First-principles data

Within SevenNet-l3i5 (machine-learned potential), HgZnSn2Bi4 in I-4 is found to have a lowest Γ-point phonon frequency excluding acoustic modes (imaginary reported as negative) of 12.41 cm⁻¹.
Within rVV10, CaAgSCl in R-3m (in the CaAgSeCl lattice) is found to have a lowest Γ-point phonon frequency excluding acoustic modes (imaginary reported as negative) of 45.83 cm⁻¹.
Within N12, MgNbOsAl in F-43m is found to have a lowest Γ-point phonon frequency excluding acoustic modes (imaginary reported as negative) of 156.7 cm⁻¹ and an optical birefringence (extraordinary minus ordinary) of 0.000.
CaAg4Sb2 in R-3m was studied in r²SCAN, where its lowest Γ-point phonon frequency excluding acoustic modes (imaginary reported as negative) equals 45.92 cm⁻¹.
Mn2Fe3Co2 in Cm was studied in GGA-PBEsol, where its lowest Γ-point phonon frequency excluding acoustic modes (imaginary reported as negative) equals 111.5 cm⁻¹.
Ti2AuB2 in Cmmm was studied in r²SCAN, where its lowest Γ-point phonon frequency excluding acoustic modes (imaginary reported as negative) equals 123.1 cm⁻¹.
zinc blende Si0.5Ge0.5 (uniaxial strain ε = +1.5% along [110]) was studied in SevenNet-l3i5 (machine-learned potential), where its lowest Γ-point phonon frequency excluding acoustic modes (imaginary reported as negative) equals 330.9 cm⁻¹.
Within PET-OMat-S+D3(BJ) (machine-learned potential), InGa3Te3Se in P3m1 (ε_biax = +0.75% in the (0001) plane) is found to have a lowest Γ-point phonon frequency excluding acoustic modes (imaginary reported as negative) of 19.39 cm⁻¹.
Ba2SrCaO4 in P2/m was studied in GGA-PBEsol, where its lowest Γ-point phonon frequency excluding acoustic modes (imaginary reported as negative) equals 57.94 cm⁻¹, its average electronic part of the relative permittivity equals 4.179 and its polarization-averaged long-wavelength refractive index equals 2.044.
Within GGA-PBEsol, BaAl2Zn2 in I4/mmm is found to have a lowest Γ-point phonon frequency excluding acoustic modes (imaginary reported as negative) of 104.9 cm⁻¹, a phonon-limited basal-plane resistivity at 300 K of 15.85 μΩ·cm, a c-axis resistivity due to electron-phonon scattering at 300 K of 24.80 μΩ·cm, an electron-phonon coupling constant λ of 0.435 and an electronic mean free path ℓ at 300 K of 8.039 nm.
Within GGA-PBEsol, CaMg5Se6 in C2/m is found to have a lowest Γ-point phonon frequency excluding acoustic modes (imaginary reported as negative) of 93.30 cm⁻¹, an average electronic part of the relative permittivity of 6.599 and a polarization-averaged long-wavelength refractive index of 2.569.
RbMg4Sb3 in P4/mmm (at 8 GPa) was studied in PET-MAD-S 1.6+D3(BJ) (machine-learned potential), where its lowest Γ-point phonon frequency excluding acoustic modes (imaginary reported as negative) equals 78.25 cm⁻¹.